Calculated properties

B2 Ni2 Y1 (C2/c) / DFT (r2SCAN) / shear modulus of elasticity 74.1 GPa / elastic modulus (E) 195 GPa / negative ratio of transverse to axial strain 0.31 / theoretical density 6.30 g/cm^3 / B 171 GPa / universal anisotropy 0.84
Ni1 Sn1 Zn1 (F-43m) / r²SCAN+rVV10 / shear modulus of elasticity 41 GPa / elastic modulus (E) 110 GPa
CaCl2·2H2O (Pbcn) / r²SCAN+rVV10 / shear modulus of elasticity 8.4 GPa / elastic modulus (E) 21.7 GPa / negative ratio of transverse to axial strain 0.30 / theoretical density 1.93 g/cm^3 / B 17.4 GPa / universal anisotropy 1.7 [measured: density 1.85 g/cm³ (298 K)]
ScAg5 (P-62m) / DFT (r2SCAN) / shear modulus of elasticity 30.3 GPa / elastic modulus (E) 82.5 GPa / negative ratio of transverse to axial strain 0.36 / theoretical density 9.06 g/cm^3 / B 99.1 GPa / universal anisotropy 0.44
calcium tetraboride (P4/mbm) / DFT (LDA) / shear modulus of elasticity 122 GPa / elastic modulus (E) 291 GPa
O7 Te2 Zn2 (P1) / DFT (r2SCAN) / shear modulus of elasticity 35.1 GPa / elastic modulus (E) 89.7 GPa / negative ratio of transverse to axial strain 0.28 / theoretical density 5.61 g/cm^3 / B 62.6 GPa / universal anisotropy 0.72
Ag1 Ni3 Sn4 Y2 (P-4m2) / DFT (r2SCAN) / shear modulus of elasticity 28.6 GPa / elastic modulus (E) 78.5 GPa / negative ratio of transverse to axial strain 0.37 / theoretical density 7.78 g/cm^3 / B 103 GPa
CoPdPt4 (P4/mmm) / DFT (r2SCAN) / shear modulus of elasticity 83.4 GPa / elastic modulus (E) 224 GPa / negative ratio of transverse to axial strain 0.35 / theoretical density 17.9 g/cm^3 / B 242 GPa / universal anisotropy 0.78
FePd2 (P-3m1) / DFT (r2SCAN) / shear modulus of elasticity 62.3 GPa / elastic modulus (E) 167 GPa / negative ratio of transverse to axial strain 0.34 / theoretical density 10.5 g/cm^3 / B 175 GPa / universal anisotropy 1.0
PbBi8Sb4As3 (R3m) / r²SCAN+rVV10 / shear modulus of elasticity 15 GPa / elastic modulus (E) 39 GPa
Yb1 Zn2 (Imma) / DFT (r2SCAN) / shear modulus of elasticity 29.5 GPa / elastic modulus (E) 76.1 GPa / negative ratio of transverse to axial strain 0.29 / theoretical density 8.58 g/cm^3 / B 59.6 GPa / universal anisotropy 0.38
Sb2 Te1 Zn1 (R3m) / r²SCAN+rVV10 / shear modulus of elasticity 19.1 GPa / elastic modulus (E) 48.5 GPa / negative ratio of transverse to axial strain 0.27 / theoretical density 5.82 g/cm^3 / B 33.3 GPa / universal anisotropy 0.44